formula & space group & system & theory & surface ionization energy [eV] \\
\hline
lanthanum zinc pentaborate (LaZnB$_5$O$_{10}$) & P2$_1$/c & (0 0 1) facet, top layer BO (out of BO$_2$), then O (out of BO$_2$) and B, from the bulk band edges & HSE06 & 8.35 \\